Calculated properties

La<sub>3</sub>RhPd in R3, no. 146 / r²SCAN / volume: 27 Å³ per atom
Nb<sub>5</sub>Si<sub>3</sub> (pentaniobium trisilicide) in I4/mcm, no. 140 / r²SCAN / ΔH<sub>f</sub>: -0.7 eV per atom [observed: formation enthalpy = -485.3 kJ/mol (298 K)]